1. La3Te4 (I-43d): r²SCAN+rVV10 mean coefficient of linear thermal expansion at 100 K 13.8 ppm/K, mean coefficient of linear thermal expansion at 200 K 15.5 ppm/K, mean coefficient of linear thermal expansion at room temperature 15.9 ppm/K, mean coefficient of linear thermal expansion at 400 K 16.1 ppm/K, mean coefficient of linear thermal expansion at 500 K 16.2 ppm/K, mean coefficient of linear thermal expansion at 700 K 16.4 ppm/K
2. WC-type ZrTe, Se incorporated on the Te sublattice, 1-in-18 replacement: SOGGA11 (remark: doubtful: it includes the strain energy of another functional's geometry) substitution energy -0.36 eV